Simulation summary

* Pnnm CuSe2(001) on Cc Cu2SnS3(010): r2SCAN+rVV10 (remark: this method failed a lab check: work of separation) work of separation (WoS) 0.72 J/m²
* cubic MgAg(100)/face-centered cubic Pd(111): r2SCAN+rVV10 work of separation (WoS) 3.34 J/m², smallest cross-interface atomic separation 2.50 Å, contact potential difference (CPD) -1.83 eV
* cubic CoAl(110)/tetragonal FePd(001): r2SCAN+rVV10 work of separation (WoS) 4.44 J/m², smallest cross-interface atomic separation 2.26 Å, contact potential difference (CPD) 0.58 eV
* F-43m GaAs(110) on F-43m AlP(110): r2SCAN+rVV10 work of separation (WoS) 1.99 J/m², smallest cross-interface atomic separation 2.36 Å, interface dipole Δ 0.0159 eV
* B₂S₂O₉ (2L): r2SCAN+rVV10 reversible work of separation per unit interface area 0.235 J/m², interlayer shear force constant per unit area 49.2 GPa/nm, interlayer gap between outermost atomic planes 1.358 Å
* Im-3m Ta(110) on P42/mbc SeO2(100): r2SCAN+rVV10 (remark: this method failed a lab check: work of separation) work of separation (WoS) 6.58 J/m²
* Fm-3m KI(110) on P63mc CdSe(11-20): r2SCAN+rVV10 work of separation (WoS) 0.257 J/m², smallest cross-interface atomic separation 3.03 Å, interface dipole Δ -1.05 eV
* HfO₂(010) (Pbca)/scheelite-type CaWO₄(001): r2SCAN+rVV10 work of separation (WoS) 2.22 J/m², smallest cross-interface atomic separation 2.18 Å, interface dipole Δ 0.96 eV
* tetragonal SrO₂(001)/cubic pyrochlore Ca₂Ta₂O₇(110): r2SCAN+rVV10 work of separation (WoS) 0.832 J/m², smallest cross-interface atomic separation 2.10 Å, interface dipole Δ -0.356 eV
* Pbca HfO2(010) on I4/mmm OsAl2(001): r2SCAN+rVV10 work of separation (WoS) 2.63 J/m², smallest cross-interface atomic separation 1.76 Å, interface dipole Δ 0.48 eV
* face-centered cubic Th(100)/anosovite-type Ta₃N₅(001): r2SCAN+rVV10 (remark: this method failed a lab check: work of separation) work of separation (WoS) 3.37 J/m²
* bct In(001)/fcc Cu(100), coincidence cell 4: r2SCAN+rVV10 work of separation (WoS) 2.16 J/m², smallest cross-interface atomic separation 2.54 Å, contact potential difference (CPD) -0.475 eV
* R32 Ni3Se2(10-11) on Fm-3m PbS(100): r2SCAN+rVV10 (remark: this method failed a lab check: work of separation) work of separation (WoS) 0.79 J/m²
* B2 ThTe(110)/orthorhombic CrB(111): r2SCAN+rVV10 work of separation (WoS) 2.56 J/m², smallest cross-interface atomic separation 2.46 Å, contact potential difference (CPD) -2.46 eV
* orthorhombic Hf₃AlN(010)/tetragonal TiSb₂(101): r2SCAN+rVV10 work of separation (WoS) 3.31 J/m², smallest cross-interface atomic separation 2.90 Å, contact potential difference (CPD) -0.0653 eV
* tetragonal CdZnTe₂(112) [zincblende (110)]/trigonal ZrS₂(0001): r2SCAN+rVV10 work of separation (WoS) 0.19 J/m², smallest cross-interface atomic separation 3.51 Å, interface dipole Δ -0.13 eV
* hexagonal Ti(0001)/hexagonal SrIn₂P₂(0001): r2SCAN+rVV10 (remark: this method failed a lab check: work of separation) work of separation (WoS) 2.76 J/m²
* cubic RbAu(110)/tetragonal InGaSb₂(100) [zincblende (110)]: r2SCAN+rVV10 work of separation (WoS) 0.621 J/m², smallest cross-interface atomic separation 2.49 Å, interface dipole Δ -2.27 eV
* inverse perovskite Ti₃AlN(100)/hexagonal CaIn₂P₂(0001), coincidence cell 2: r2SCAN+rVV10 (remark: this method failed a lab check: work of separation) work of separation (WoS) 2.03 J/m²
* orthorhombic SrSn(111)/MgCu2-type NdPt₂(110): r2SCAN+rVV10 work of separation (WoS) 2.21 J/m², smallest cross-interface atomic separation 2.59 Å, contact potential difference (CPD) -0.20 eV
* tetragonal CuAl₂(110)/trigonal SiO₂(01-11): r2SCAN+rVV10 (remark: this method failed a lab check: work of separation) work of separation (WoS) 1.13 J/m²
* hexagonal WS₂(0001)/rhombohedral RbSmSe₂(0001): r2SCAN+rVV10 work of separation (WoS) 0.269 J/m², smallest cross-interface atomic separation 3.33 Å, interface dipole Δ 2.44 eV
* Fm-3m VN(100) on Pca21 CoAsS(010): r2SCAN+rVV10 (remark: this method failed a lab check: work of separation) work of separation (WoS) 1.11 J/m²
* rhombohedral CuAlO₂(01-12)/cubic Ge(110), coincidence cell 2: r2SCAN+rVV10 work of separation (WoS) 0.658 J/m², smallest cross-interface atomic separation 2.08 Å, interface dipole Δ -0.518 eV